Calculated properties

According to LDA+U, CoPt₃O₆ (Cmmm) (remark: not the ground state) has a cell volume (Z = 2) of 215.8 Å³.
According to r²SCAN, Ca₂YO₃ (Immm) has a cell volume V of 164.3 Å³ and a number of atoms in the cell of 12.
At the HSE06 level, TiNb₂Mo₃ (Cmm2) shows a unit cell volume (Z = 2) of 195.8 Å³.
According to PBEsol, Sc₄InSeS₂ (P2/m) has a conventional cell volume of 154.2 Å³ and a number of formula units Z of 1.
According to vdW-DF, KLiSe (P4/nmm) has a unit cell volume (Z = 2) of 155.3 Å³ and a volume per atom of 25.88 Å³.
According to r²SCAN, Ag2In3 (C2/m) has a unit-cell volume (10 atoms) of 216.2 Å³.
At the r²SCAN level, ZnGeO3 (P3112) shows a unit cell volume (30 atoms) of 312.6 Å³.
According to CAM-B3LYP, SrAuP (Cmcm) has a unit cell volume of 281.4 Å³, a number of formula units Z of 4 and a volume per atom of 23.45 Å³.